Calculated properties

MgCd2Te3 [P3m1] by WC => unit cell volume 202.4 Å³, number of formula units Z 1
PuLiSbS4 [#74] by r2SCAN+rVV10 => unit cell volume 689.1 Å³, number of atoms in the cell 28, volume per atom 24.61 Å³